Simulation summary

β-silver vanadium trioxide (No. 8) was studied in DFT-r2SCAN (remark: signs depend on the cell's orientation), where its lattice-mediated part of the Pockels coefficient r31 equals -1.50 pm/V, its lattice-mediated part of the Pockels coefficient r62 equals 0.62 pm/V, its lattice-mediated part of the Pockels coefficient r51 equals 0.76 pm/V, its lattice-mediated part of the Pockels coefficient r42 equals -1.14 pm/V, its lattice-mediated part of the Pockels coefficient r33 equals 0.23 pm/V and its lattice-mediated part of the Pockels coefficient r21 equals -0.22 pm/V.
trigonal Bi4InTe7 (No. 164) was studied in r2SCAN+rVV10, where its C11 equals 63.1 GPa, its C12 equals 25.9 GPa, its C13 equals 20.6 GPa, its C33 equals 36.9 GPa, its C44 equals 20.2 GPa and its C14 equals 9.6 GPa.
monoclinic Ni(H2PO2)2·6H2O (No. 15) was studied in r2SCAN+rVV10, where its Ni 3d electron count per atom (filled states) equals 8.2, its DOS-weighted average of E − E_VBM over occupied Ni 3d states equals -0.95 eV, its H 1s electron count per atom (filled states) equals 0.5, its DOS-weighted average of E − E_VBM over occupied H 1s states equals -6.50 eV, its P 3p electron count per atom (filled states) equals 1.9 and its DOS-weighted average of E − E_VBM over occupied P 3p states equals -5.83 eV.
Zn2As2O7 (C2/c) was studied in DFT-r2SCAN, where its shear modulus equals 40.8 GPa, its Young's modulus (Y) equals 106 GPa, its Poisson's ratio equals 0.30, its ρ equals 4.84 g/cm³, its B equals 80.9 GPa and its elastic anisotropy index Aᵁ equals 0.64.
hexagonal niobium(IV) carbide (No. 187) was studied in DFT-r2SCAN, where its density of electronic states g(E) within roughly 0.4 eV on either side of the Fermi level equals 0.720 states/eV per atom.
K3CeTa2O9 (P-3m1) was studied in DFT-r2SCAN, where its plasma energy equals 1.43 eV, its rms band velocity at the Fermi level equals 1.74 ×10⁵ m/s, its figure of merit ρ0λ equals 44.6 ×10⁻¹⁶ Ω m², its plasma frequency along the direction where it is lowest equals 1.28 eV, its Drude plasma energy (maximum over directions) equals 1.50 eV and its ρλ product along the best axis equals 41.0 ×10⁻¹⁶ Ω m².
Within DFT-r2SCAN, monoclinic Mo5C2 (No. 15) is found to have a Mo 4d projected DOS at the Fermi level (states/eV per Mo atom) of 0.76 and a C 2p projected DOS at the Fermi level (states/eV per C atom) of 0.082.
orthorhombic MgZn2O3 (No. 71) was studied in DFT-r2SCAN, where its ρ equals 5.87 g/cm³, its energy above the convex hull of competing phases equals 65 meV atom⁻¹ and its cohesive energy per atom equals 4.21 eV per atom.
orthorhombic Y2P4O13 (No. 20) (calculated at 300 K) was studied in DFT-r2SCAN, where its lattice component of thermal conductivity (κl) equals 1.6 W/m-K, its lattice thermal conductivity without isotope scattering equals 1.6 W/m-K, its lattice thermal conductivity at a grain size of 100 nm equals 1.3 W/m-K, its phonon thermal diffusivity equals 0.82 mm²/s and its ρc_v equals 1.92 MJ/(m³ K).
Within DFT-PBEsol, tetragonal BaTaRuAs2 (No. 119) is found to have a second-order elastic constant C33 of 108.3 GPa, a second-order elastic constant C44 of 20.27 GPa, an unscreened plasma energy averaged over polarisation directions of 2.980 eV, a Drude ħω_p (ab-plane component) of 3.518 eV, a c-axis Drude plasma frequency of 1.374 eV and a (ρλ)_avg over directions of 19.24 10⁻¹⁶ Ω m².
Within DFT-r2SCAN, monoclinic MgZnGa (No. 12) is found to have a C46 of 7.3 GPa.
the CdF2(110) (Fm-3m)/Si2N2O(110) (Cmc21) interface, lattice match 2 was studied in r2SCAN+rVV10, where its work of separation equals 2.08 J/m^2, its shortest film–substrate distance equals 1.63 Å and its dipole-induced potential shift at the interface equals -1.35 eV.
Within DFT-r2SCAN, tetragonal Ca2PtZn3Ga4 (No. 115) is found to have a V/N of 18.7 A^3/atom.
Within r2SCAN+rVV10, the (101) surface of AuAlSe2 (P42/m) (ending in Se over AlSe, from the bulk band edges) is found to have a CBM depth below vacuum of 3.52 eV.
tetragonal Y2AlGe2 (No. 127) was studied in DFT-r2SCAN (remark: metallic, and in good metals electrons carry most of the heat), where its bulk modulus divided by modulus of rigidity equals 1.60, its compressional wave velocity equals 5.21 km/s, its shear sound velocity equals 3.04 km/s, its vm equals 3.37 km/s, its Debye characteristic temperature equals 364 K and its lower limit of lattice thermal conductivity equals 0.82 W/m-K.
Within r2SCAN+rVV10, monoclinic Sr3B2Se6 (No. 15) is found to have a V/N of 26.1 A^3/atom.
33R-SiC (R3m) (+3% biaxial strain in the (0001) plane) was studied in DFT-PBEsol, where its lowest optical phonon frequency at Γ (imaginary shown as negative) equals 81.99 cm⁻¹, its ε∞ (isotropic average) equals 7.349, its orientationally averaged refractive index in the long-wavelength limit equals 2.711 and its birefringence (ne − no) equals -0.005. In experiments on unstrained SiC (hexagonal, P63mc), the refractive index is 2.63 (300 K). In experiments on unstrained SiC (phase not stated), the electronic permittivity is 6.52 (300 K) and the size of the birefringence is 0.043 (visible).
Ca3Co2Ge7 (Cmmm) was studied in DFT-r2SCAN, where its real dielectric function ε1(633 nm) equals -0.21 and its imaginary part of the dielectric constant at a wavelength of 633 nm equals 15.
Pd substituting for Ni (site 2 of 2) in Ni2Cu2Al3 (R3m) (25% Pd) was studied in DFT-r2SCAN, where its a-axis length equals 2.731 Å, its lattice parameter c equals 42.46 Å, its avg. dopant–NN distance (12 neighbors) equals 2.676 Å and its per-atom volume change ΔV/V0 equals 3.207 %.
monoclinic LiWMoO3(PO4)2 (No. 8) was studied in r2SCAN+U, where its valence-band separation Ev1 − Ev2 within the VBM spin channel equals 0.92 eV.
Within DFT-HSE06, monoclinic GaAl4NAs4 (No. 8) is found to have a formation energy from the elements of -0.55 eV per atom.
tetragonal Ta3Ru (No. 123) was studied in DFT-PBEsol, where its V/N equals 16.5 A^3/atom.
tetragonal SrNi2GeP (No. 107) was studied in DFT-r2SCAN, where its CIE 1976 lightness equals 76, its colour parameter a* equals 1, its CIELAB b* equals 18 and its CIELAB chroma equals 18.
Holes in rhombohedral KYTe2 (No. 166) was studied in r2SCAN+SOC, where its (S²σ/τ)_max at T = 300 K equals 3.7 ×10¹⁰ W/(m K² s), its (S²σ/τ)_max at T = 600 K equals 9.7 ×10¹⁰ W/(m K² s) and its (S²σ/τ)_max at T = 900 K equals 17 ×10¹⁰ W/(m K² s).